Simulation summary

At the HSE06 level, orthorhombic Hg₂AgBS₄ (Pmn2₁, no. 31) shows a calculated smallest direct band-gap energy Eg,dir of 1.70 eV.
At the r2SCAN level, monoclinic sodium lithium tantalum oxide (NaLi₄TaO₅) (C2/m, no. 12) shows a cohesive energy per atom with spin-orbit coupling (SOC) of 5.09 eV atom⁻¹.
At the r2SCAN level, monoclinic barium strontium lanthanum selenide (BaSrLa₂Se₆) (Cm, no. 8) shows a lowest Γ-point phonon frequency excluding acoustic modes (imaginary reported as negative) of 43.32 1/cm, an average ε∞ of 5.397 and a long-wavelength index of refraction (isotropic average) of 2.323.
At the PET-OMAD-S (machine-learned potential) level, Mg-site Ca (next to 2 Ir, 5 La, 4 Mg and 1 Rh) in orthorhombic Mg₄La₂IrRh intermetallic (Amm2, no. 38) (substituted fraction x = 1/12) shows an energy of substitution of 0.37 eV.
According to r2SCAN, orthorhombic yttrium cobalt germanide (Y₃Co₄Ge₄) (Immm, no. 71) has an average partial charge on yttrium by Bader partitioning of 1.71 e, an average partial charge on cobalt by Bader partitioning of -0.51 e and an average partial charge on germanium by Bader partitioning of -0.77 e.
According to r2SCAN with HSE06 band edges, As-site C in hexagonal Ba₃BO₃As (P6₃/mmc, no. 194) (growth conditions giving the lowest defect formation energy) has a ΔHf (EF = E_VBM + Eg/2) of 3.20 eV.
According to r2SCAN, monoclinic Ba₇Sr₂Ag₂ intermetallic (Cm, no. 8) has a density ρ of 3.72 g cm⁻³.
According to r2SCAN, monoclinic GaPO₄·H₂O (C2/c, no. 15) has a cell volume per atom of 9.3 A^3/atom.
According to r2SCAN + spin-orbit coupling, electron carriers in tetragonal BeAg₂SiSe₄ (I4̄, no. 82) has a Seebeck coefficient (1e+18 cm⁻³ doping, 300 K) of -272 uV/K, a Seebeck coefficient (1e+19 cm⁻³ doping, 300 K) of -106 uV/K and a Seebeck coefficient (1e+20 cm⁻³ doping, 300 K) of -28 uV/K.
At the HSE06 level, Bi-site Pb in hexagonal Bi₂Ge₃O₉ (P6₃/m, no. 176) shows an E(+1/0) - E_VBM of 0.74 eV, a donor ionization energy (+1/0) of 3.79 eV, an acceptor ionization energy (0/-1) of 1.02 eV and an E_CBM - E(0/-1) of 3.51 eV.
According to r2SCAN + spin-orbit coupling, holes in LiTa3O8 (P21/c) has a Seebeck coefficient (1e+18 cm⁻³ doping, 300 K) of 663 uV/K, a Seebeck coefficient (1e+19 cm⁻³ doping, 300 K) of 465 uV/K and a Seebeck coefficient (1e+20 cm⁻³ doping, 300 K) of 269 uV/K.
At the SCAN level, TaRhSn (F-43m) shows a cell volume per atom of 19.1 A^3/atom.
According to r2SCAN, monoclinic CoNi₃Pd intermetallic (P2₁/m, no. 11) has a density of states at the Fermi energy of 1.19 per eV per atom.
At the r2SCAN level, monoclinic sodium barium palladium fluoride (NaBaPdF₆) (C2, no. 5) shows an energy above hull (E_hull) of 44 meV atom⁻¹, a cohesive energy (E_coh) of 4.11 eV atom⁻¹ and a density ρ of 4.14 g cm⁻³.
According to HSE06, monoclinic potassium protactinium tin sulfide (K₃PaSn₂S₆) (C2/m, no. 12) has a calculated energy gap of 2.06 eV.
At the r2SCAN level, cubic Fe₉Co₇ intermetallic (Pm3̄m, no. 221) shows a density ρ of 8.30 g cm⁻³.